Computed values

When cubic TaO [No. 221] (plane: (0 0 1), along: 1 1 0) is calculated with r2SCAN, the theoretical shear strength is 28.1 GPa and the shear strain at peak stress is 35 %. When tetragonal BaSr2CoO5 [No. 140] is calculated with r2SCAN+U, the Pugh ratio (K/G) is 1.71, the speed of sound (longitudinal) is 5.35 km s⁻¹, the transverse sound velocity is 3.07 km s⁻¹, the mean acoustic wave velocity is 3.41 km s⁻¹, the Debye temperature is 408 K and the minimum lattice thermal conductivity is 1.0 W/(m K). When monoclinic MgSeF6 [No. 14] is calculated with r2SCAN, the high-frequency dielectric constant ε∞ is 2.44, the lattice contribution to the permittivity ε_latt is 7.61, the n is 1.56, the birefringence δ is 0.004, the sub-bandgap reflectance is 0.048 and the high-frequency polarizability α∞ is 8.20 Å³ per formula unit. When orthorhombic NaLiSnBr4 [No. 74] is calculated with r2SCAN+rVV10, the electron effective mass for density of states calculations is 1.0 m_e, the effective density of states at the conduction band edge at 300 K is 2.6e+19 cm^-3, the energy distance from the lowest conduction band to the next is 0.41 eV, the hole eff. mass is 1.2 m_e, the hole density-of-states effective mass is 1.5 m_e and the effective DOS Nv (T = 300 K) is 4.6e+19 cm^-3.